Crystal; Space group; Case; Method; Remark; Result
N4SiTi6; No. 63; -; r2SCAN; -; density of electronic states at ε_F 0.54 per eV per atom
Mg2Pd4Pt2B (magnesium palladium platinum boride); No. 139; -; r2SCAN; -; interband ε_2 averaged over 800–2500 nm 36
CaBePu2N4 (calcium beryllium plutonium nitride); No. 63; -; r2SCAN; -; "magnitude of m_s(Pu) with SOC 3.43 μ_B; magnitude of m_s(N) with SOC 0.12 μ_B; total spin moment (SOC included) 7.72 μB per formula unit"
intermetallic Sc5RuAl2; No. 55; -; r2SCAN; -; calculated band-gap energy 0.0 eV
BaZrNb2O8 (barium zirconium niobium oxide); No. 164; -; r2SCAN; -; enthalpy of formation -3.1 eV atom⁻¹
BaSi2-type Ge2Sr; -; neutral germanium vacancy (site 3 of 3), simulation box of 24 atoms; r²SCANh; doubtful; "calculated widest DOS gap near the Fermi level E_F 0.334 eV; calculated energy gap between occupied and unoccupied states 0.334 eV"
demicheleite-(Cl) (BiSCl); Pnma; at 300 K; r²SCAN+rVV10; -; "50% thermal conductivity accumulation frequency at 100 nm grain size 37 cm-1; 90% thermal conductivity accumulation frequency at 100 nm grain size 107 cm-1"
intermetallic LaPtAuSn2; No. 11; -; r2SCAN; -; density 10.9 g/cm3
C14H26AuF6N10Ni2O4P; No. 2; -; r²SCAN+rVV10; -; "bulk-to-shear modulus ratio 2.40; longitudinal sound velocity 3.53 km s⁻¹; shear sound velocity 1.83 km s⁻¹; v_m 2.04 km s⁻¹; characteristic Debye temperature Θ 280 K; minimum phonon thermal conductivity 0.85 W/m·K"
C14H17NO3S; P21; -; r²SCAN+rVV10 shifted to the HSE06 gap; -; "static index of refraction (electronic only) 1.74; high-frequency dielectric constant ε_∞ 3.03; refractive index at a wavelength of 589 nm 1.78; zero-frequency electronic birefringence Δn(0) 0.056; birefringence (λ = 589 nm) 0.062; Abbe coefficient 27"
intermetallic ScAg2Au8; No. 12; -; r2SCAN; -; "single-crystal elastic constant C11 181 GPa; single-crystal elastic constant C12 121 GPa; single-crystal elastic constant C13 103 GPa; single-crystal elastic constant C22 167 GPa; single-crystal elastic constant C23 124 GPa; single-crystal elastic constant C33 187 GPa"
Ta2Mo3S10 (tantalum molybdenum sulfide); No. 8; freestanding sheet, layer number N = 1; rVV10; -; enthalpy of formation -0.9 eV atom⁻¹